HfRhBi (F-43m), holes; HSE06 + spin-orbit coupling; Seebeck coefficient at 600 K (doping 1e+18 per cm³) 589 μV/K; Seebeck coefficient at 600 K (doping 1e+19 per cm³) 393 μV/K; Seebeck coefficient at 600 K (doping 1e+20 per cm³) 205 μV/K; Seebeck coefficient at 600 K (doping 1e+21 per cm³) 73 μV/K